Simulation summary

formula, space group, method, remark, result
cubic LiTaIrIn, No. 216, r2SCAN meta-GGA, -, total spin moment per formula unit 0.00 μB
cubic Co2Si, No. 225, RPBE, other calculations of this phase find no net moment, magnetic moment 0.85 μB per formula unit
cubic FeGaPb, No. 216, DFT (PBEsol), not the ground state, total spin moment per formula unit 1.80 μB
triclinic C11H14CuN4O7, No. 2, r²SCAN+rVV10, -, net moment 0.00 μB per formula unit